Calculated properties

Within rVV10, InAlS₃ (Cmc2₁) is found to have a unit cell volume (Z = 4) of 459.0 Å³.

Within GGA-PBEsol, collapsed tetragonal calcium iron arsenide (I4/mmm) is found to have a unit cell volume (10 atoms) of 158.0 Å³.

hcp elemental terbium was studied in AM05, where its unit cell volume equals 61.62 Å³, its number of atoms in the cell equals 2 and its volume per atom equals 30.81 Å³.

ZnTi₆N₄ (Cmcm) was studied in r2SCAN+rVV10, where its unit cell volume (44 atoms) equals 491.0 Å³ and its volume per atom equals 11.16 Å³.

Within rev-vdW-DF2, TiSn2S6 (P-31m) is found to have a unit cell volume of 197.0 Å³ and a number of formula units Z of 1.

Within GGA-PBEsol, ZrCuSn (P6̄m2) is found to have a unit cell volume (Z = 2) of 110.1 Å³.

B4 magnesium selenide was studied in HSE06+D3, where its unit cell volume equals 101.0 Å³ and its number of atoms in the cell equals 4.

Ba₂HgS₃ (Pnma) was studied in r²SCAN, where its unit cell volume equals 683.5 Å³, its number of atoms in the cell equals 24 and its volume per atom equals 28.48 Å³.

Within HSE06, Na₂BiSbSe₄ (P2/m) is found to have a unit cell volume of 211.0 Å³ and a number of atoms in the cell of 8.

Within r2SCAN+D4, HfPo₂ (P3̄m1) is found to have a unit cell volume of 101.5 Å³, a number of atoms in the cell of 3 and a volume per atom of 33.83 Å³.

Within r2SCAN+U, NaCuScCl₆ (C2) is found to have a unit cell volume of 431.6 Å³ and a number of formula units Z of 2.

Within r²SCAN, FeSbTe (P2₁/c) is found to have a unit cell volume (12 atoms) of 244.1 Å³ and a volume per atom of 20.34 Å³.